MgSc2O4 (Fd-3m) by PBE0 → magnetic moment 0.00 μB/formula unit